Calculated properties

HSEsol gives Br24 Cl12 Cs12 Mg1 Pb11 in C2/m a volume of the conventional unit cell of 4276 Å³ and a number of atoms in the cell of 120.

HSEsol gives Ga27As26N in P1 a volume of the unit cell (54 atoms) of 1174 Å³ and a volume per atom of 21.75 Å³.

PBEsol gives MgRuO4Cl in C2/m a conventional cell volume of 493.0 Å³ and a number of formula units Z of 4.

LAK predicts that Mg1 Se2 Te1 Zn2 in P3m1 has a unit-cell volume (Z = 1) of 161.7 Å³.

r2SCAN+U predicts that the sodium manganese fluoride Na2MnF5 in P4/mmm has a unit cell volume (8 atoms) of 118.3 Å³.

r2SCAN+U gives the magnesium nickel fluoride MgNi2F6 in P-31m a unit cell volume of 97.65 Å³, a number of formula units Z of 1 and a volume per atom of 10.85 Å³.

r2SCAN gives Li2AgSbS4 in I-4 a unit cell volume (16 atoms) of 362.9 Å³.

r2SCAN predicts that RbCaBrI2 in P21/m has a unit cell volume (10 atoms) of 426.4 Å³.

r2SCAN gives intermetallic TaW in Cmmm a unit-cell volume (4 atoms) of 67.13 Å³.

HSE06 gives Ba4Zn2BiAsSb2 in Pm a volume of the conventional unit cell of 351.3 Å³, a number of formula units Z of 1 and a volume per atom of 35.13 Å³.

PBEsol predicts that the zirconium nickel silicide ZrNi2Si2 in I4/mmm has a volume of the conventional unit cell of 134.2 Å³ and a number of atoms in the cell of 10.

GFN1-xTB (tight binding) predicts that Cu8Ga in I4/mmm has a volume of the unit cell of 261.6 Å³ and a number of atoms in the cell of 18.

r2SCAN gives the hafnium zirconium tin sulfide Hf2ZrSnS8 in I-42m a unit-cell volume (Z = 2) of 500.2 Å³ and a volume per atom of 20.84 Å³.

r2SCAN+rVV10 predicts that antifluorite Rb2Te in Fm-3m has a unit-cell volume of 612.0 Å³ and a number of atoms in the cell of 12.

r2SCAN gives As2 S1 Sc5 in Pnma a conventional cell volume of 605.8 Å³ and a number of formula units Z of 4.

GFN1-xTB (tight binding) gives wurtzite InAs a cell volume V of 112.4 Å³ and a number of formula units Z of 2.